First-principles data

At the LDA level, ordered Sc0.5Al0.5N (space group P3m1) shows a formation energy of -1.83 eV/atom.
At the AM05 level, HfNbC2 (space group I41/amd) shows a formation energy of -0.85 eV/atom.